Simulation summary

| Formula | Space group | Method | Conventional cell volume (hexagonal axes) [Å³] | Number of formula units Z | Volume per atom [Å³] |
|---|---|---|---|---|---|
| Ti$_{5}$C$_{3}$P$_{2}$ | R-3m, rhombohedral | HSE | 356.2 | 3 | 11.87 |